crystal & symmetry & functional & remark & result & experimental value \\
\hline
Rb$_{2}$KSbF$_{6}$ & R3 & r2SCAN meta-GGA & - & distance to the convex hull 53 meV per atom; cohesive energy E$_{c}$ 3.81 eV/atom; crystal density 3.77 g/cm3; SOC-corrected formation energy -2.791 eV/atom & - \\
CaGdON & P4/mmm & r2SCAN meta-GGA & - & distance to the convex hull 50 meV per atom; cohesive energy E$_{c}$ 5.88 eV/atom; crystal density 6.41 g/cm3 & - \\
Sr$_{2}$N$_{2}$S & C2/c & r2SCAN meta-GGA & - & distance to the convex hull 40 meV per atom; cohesive energy E$_{c}$ 4.56 eV/atom; crystal density 3.79 g/cm3 & - \\
RbTlIn2Br4 & P2/m & r²SCAN+rVV10 & - & distance to the convex hull 62 meV per atom; cohesive energy E$_{c}$ 2.85 eV/atom; crystal density 4.75 g/cm3; SOC-corrected formation energy -1.025 eV/atom & - \\
NaUP$_{3}$O$_{11}$ & P2$_{1}$/c & r2SCAN meta-GGA & - & distance to the convex hull 0.0 meV per atom; cohesive energy E$_{c}$ 5.60 eV/atom; crystal density 3.92 g/cm3; SOC-corrected formation energy -2.604 eV/atom & - \\
Bi$_{2}$SbS$_{4}$Br & C2/m & r²SCAN+rVV10 & - & distance to the convex hull 29 meV per atom; cohesive energy E$_{c}$ 3.17 eV/atom; crystal density 6.32 g/cm3; SOC-corrected formation energy -0.375 eV/atom & - \\
Nb3PoBr7 & P3m1 & r²SCAN+rVV10 & - & distance to the convex hull 11 meV per atom; cohesive energy E$_{c}$ 4.04 eV/atom; crystal density 5.65 g/cm3; SOC-corrected formation energy -1.006 eV/atom & - \\
KCeCr$_{2}$O$_{8}$ & P$\bar{3}$m1 & r²SCAN+U & - & distance to the convex hull 63 meV per atom; crystal density 3.08 g/cm3 & - \\
La2MgH8 & Immm & r2SCAN meta-GGA & - & distance to the convex hull 19 meV per atom; cohesive energy E$_{c}$ 3.12 eV/atom; crystal density 4.40 g/cm3 & - \\
Na$_{3}$MoCl$_{6}$ & P$\bar{3}$1c & r²SCAN+U+rVV10 & - & distance to the convex hull 0.0 meV per atom; crystal density 2.57 g/cm3 & - \\
LiNiCoF6 & P42nm & r²SCAN+U & - & distance to the convex hull 0.0 meV per atom; crystal density 4.14 g/cm3 & - \\
rocksalt PrN & - & r2SCAN meta-GGA & 4f levels left out & distance to the convex hull 0.0 meV per atom; crystal density 7.25 g/cm3 & density 7.467 g/cm³ (NaCl type) \\